Simulation summary

Within vdW-DF-cx, the Co-Cu compound CoCu (P-6m2) is found to have a total magnetic moment of 1.62 μB per formula unit.
BaNiCr3O8 (R-3m) was studied in r2SCAN (remark: another spin order may be lower), where its magnetic moment equals 8.00 μB per formula unit.
Within r2SCAN+rVV10, InAsSe3 (Pmn21) is found to have a magnetic moment per formula unit of 0.00 μB.
Within r2SCAN, silver tantalum tungsten oxide (Ag16Ta15WO48) (R-3) is found to have a total magnetic moment of 0.00 μB/formula unit.
Within r2SCAN, SrBi2PuO8 (Cmmm) is found to have a total magnetic moment per formula unit of 0.00 μB.
Within r2SCAN+D4, Bi8Te3 (R-3m) is found to have a total magnetic moment of 0.00 μB/formula unit.
copper platinum oxide (Cu7PtO6) (C2/m) was studied in r2SCAN+U, where its total spin moment per formula unit equals 0.00 μB.
Within r2SCAN, AuAlS2 (I-42d) is found to have a net moment per formula unit of 0.00 μB.
Ta2NiO4Se2 (Cmmm) was studied in r2SCAN+rVV10, where its total spin moment per formula unit equals 0.00 μB.
nickel gallium oxide (Ni2Ga2O5) (P21/m) was studied in r2SCAN+U, where its magnetic moment equals 0.00 μB/formula unit.
ruthenium rhenium oxide (RuReO4) (I41md) was studied in PBEsol, where its magnetic moment per formula unit equals 0.00 μB.
Within r2SCAN, Zn2GaPN4 (Pc) is found to have a net magnetic moment of 0.00 μB per formula unit.
HgMn2Te2 (I4/mmm) was studied in r2SCAN+rVV10, where its net magnetic moment equals 0.00 μB per formula unit.
Mg4PoSe3 (R3m) was studied in r2SCAN+rVV10, where its magnetic moment equals 0.00 μB per formula unit.
MgTeO4 (P21/c) was studied in r2SCAN, where its magnetic moment equals 0.00 μB per formula unit.
Within LDA, manganese vanadium selenide (MnVSe3) (P21/m) is found to have a magnetic moment per formula unit of 0.00 μB.
Al3TeS2 (Cm) was studied in r2SCAN, where its net moment equals 0.00 μB/formula unit.
L12 Mn3Ge (Pm-3m) was studied in AM05 (remark: other calculations of this phase find no net moment), where its net moment m per formula unit equals 7.18 Bohr magnetons.
Within PBE, sodium vanadium telluride (NaVTe2) (P-3m1) is found to have a magnetic moment per formula unit of 2.01 μB.
Within r2SCAN+rVV10, vanadium oxide (V2O5) (P321) is found to have a net magnetic moment of 0.00 μB per formula unit.
Within r2SCAN, Fe3GeH (Pm-3m) is found to have a total magnetic moment of 7.9 μB per formula unit.
Within r2SCAN, barium iridium boride (BaIr2B2) (I4/mmm) is found to have a net magnetisation of 0.00 μB per formula unit.
Li2Ba2Mg2Al2GeSiN8 (P1) was studied in r2SCAN, where its net magnetic moment equals 0.00 μB per formula unit.
cesium yttrium protactinium sulfide (Cs4Y3PaS8) (R-3m) was studied in r2SCAN+rVV10, where its net magnetisation equals 0.00 μB per formula unit.
thallium praseodymium telluride (TlPrTe4) (P4/nbm) was studied in r2SCAN (remark: 4f moments left out), where its total spin moment equals 0.00 μB/formula unit.
Within r2SCAN, the Ta-Pd-Pt compound TaPdPt2 (I4/mmm) is found to have a net moment per formula unit of 0.00 μB.
TaW2MoTcO15 (P21) was studied in r2SCAN, where its net moment equals 0.00 μB/formula unit.
Ba3Ga3TaSi2O14 (P321) was studied in r2SCAN, where its net magnetisation equals 0.00 μB per formula unit.
Within r2SCAN, Sc5GeS5 (C2/m) is found to have a net magnetic moment of 0.00 μB per formula unit.
MgCr(CO3)2 (P21/c) was studied in r2SCAN+U+rVV10, where its net moment per formula unit equals 0.00 μB.
chromium fluoride (CrF2) (Pnma) was studied in r2SCAN+U, where its net magnetic moment equals 4.00 μB/formula unit.
the Ta-Ru compound Ta3Ru5 (Cmmm) was studied in r2SCAN, where its net moment equals 0.00 μB/formula unit.